Calculated properties

Crystal, Space group, Functional, Result
full-Heusler GaHfPd2, -, SCAN, cell volume (16 atoms) 254.6 Å³
BiCa4Te2Br, "I4/mmm, No. 139", SCAN+rVV10, cell volume 508.9 Å³; number of formula units Z 2
Co3YB2, "P6/mmm, No. 191", r2SCAN, cell volume 64.26 Å³; number of atoms in the cell 6
Zr2MoGe2, P4/mbm, PBEsol, cell volume 174.5 Å³; number of formula units Z 2
BaInCuTe2Se, Cmc21, PBEsol, cell volume (Z = 4) 666.1 Å³; volume per atom 27.75 Å³
Heusler InAg2Y, -, LDA, cell volume 314.7 Å³; number of formula units Z 4; volume per atom 19.67 Å³
RbBe2BO3F2, R32, PBEsol, "cell volume (hexagonal axes, 27 atoms) 340.3 Å³; volume per atom 12.60 Å³"
Co3TiO6, "R3, No. 146", PBE, "cell volume (hexagonal axes, 30 atoms) 283.1 Å³"
BeCd3Te4, I-42m, PBEsol, cell volume (Z = 2) 486.6 Å³
Mg4TiPt5, P4/mmm, PET-OMAD-S (machine-learned potential), cell volume (10 atoms) 153.4 Å³
Cu7TlSb8F48, "Fm-3m, No. 225", r2SCAN, cell volume (Z = 4) 4447 Å³
Zn3Pd2Ba2, "C2/m, No. 12", r2SCAN, cell volume (Z = 2) 330.7 Å³
Mn2Ni3As3, P63/mcm, r2SCAN, cell volume (Z = 2) 233.0 Å³; volume per atom 14.56 Å³
TiSe2 (titanium diselenide), "P42/mnm, No. 136", r2SCAN, cell volume 136.5 Å³; number of atoms in the cell 6
Ir2CuMnLaAs12, "P-1, No. 2", SevenNet-0 (machine-learned potential), cell volume (Z = 1) 316.2 Å³; volume per atom 18.60 Å³
NiPt2Fe, "P4/mmm, No. 123", HSEsol, cell volume (Z = 1) 53.50 Å³; volume per atom 13.38 Å³
In3As2Sb, "P3m1, No. 156", vdW-DF-cx, cell volume (6 atoms) 187.2 Å³
AlGaMgS3Te, "P1, No. 1", PBEsol, cell volume 169.2 Å³; number of formula units Z 1
Pt2TiGe, Fm-3m, r2SCAN, cell volume 249.3 Å³; number of atoms in the cell 16
HgAgPd2, "P4/mmm, No. 123", SOGGA11, cell volume 69.69 Å³; number of atoms in the cell 4
Ga2Nb3TaB2, "Cm, No. 8", HISS, cell volume 237.3 Å³; number of formula units Z 2
B2 GaRh, -, r2SCAN, cell volume 27.08 Å³; number of formula units Z 1
B4PAsSb2, R3m, PET-OMAD-S+D3(BJ) (machine-learned potential), "cell volume (hexagonal axes, Z = 3) 353.9 Å³; volume per atom 14.75 Å³"
SnPt15Mn4, "P4/mmm, No. 123", r2SCAN, cell volume 304.4 Å³; number of atoms in the cell 20